Computed values

Os13Be5Ga2 (space group P-6m2, hexagonal), treated as non-magnetic | r²SCAN | volumetric mass density 17.28 g/cm3 | cohesion energy 6.45 eV atom⁻¹ | DOS at the Fermi level 0.67 per eV per atom
ZrICl2 (space group Pmmn, orthorhombic) | r2SCAN+rVV10 | volumetric mass density 3.80 g/cm3 | energy relative to competing phases 16 meV per atom | cohesion energy 4.28 eV atom⁻¹
BaMgP2S6 (space group P2_1, monoclinic) | PBE | volumetric mass density 2.81 g/cm3 | energy relative to competing phases 62 meV per atom | cohesion energy 3.79 eV atom⁻¹
V2O5 (space group Ima2) | r2SCAN+rVV10 | volumetric mass density 3.21 g/cm3 | cohesion energy 5.86 eV atom⁻¹; vs lab value: V2O5 (Pmmn): cohesive energy 5.56 eV per atom; V2O5 (orthorhombic, Pmmn): density 3.36 g/cm³
Fe2O3 (space group P-3m1) | r2SCAN+U | volumetric mass density 4.90 g/cm3 | energy relative to competing phases 60 meV per atom; vs lab value: Fe2O3 (α, R-3c): density 5.24 g/cm³ (mineral)
RuRh2Zn5 (space group Pnma, orthorhombic) | r2SCAN+rVV10 | volumetric mass density 9.91 g/cm3 | energy relative to competing phases 83 meV per atom | cohesion energy 3.61 eV atom⁻¹ | DOS at the Fermi level 0.41 per eV per atom
(C3N3Cl3)(Cl2)2 (space group Cm) | r2SCAN+D4 | volumetric mass density 2.06 g/cm3 | energy relative to competing phases 129 meV per atom
Rb2Mn2O3(SeO4)2 (space group R3, rhombohedral) | r2SCAN+U | volumetric mass density 3.69 g/cm3 | energy relative to competing phases 187 meV per atom
MgSn2WO6 (space group R3m, rhombohedral) | r2SCAN+rVV10 | volumetric mass density 6.94 g/cm3 | energy relative to competing phases 148 meV per atom | cohesion energy 5.48 eV atom⁻¹
Ni7Te4 (space group P-4m2, tetragonal) | r²SCAN | volumetric mass density 8.87 g/cm3 | energy relative to competing phases 108 meV per atom | cohesion energy 3.82 eV atom⁻¹ | DOS at the Fermi level 0.74 per eV per atom
FeThI5Br (space group Cc) | r2SCAN+U | volumetric mass density 4.88 g/cm3 | energy relative to competing phases 20 meV per atom
Sm2MgSi2 (space group P4/mbm, tetragonal) | PBE | volumetric mass density 5.52 g/cm3 | energy relative to competing phases -61 meV per atom | DOS at the Fermi level 0.40 per eV per atom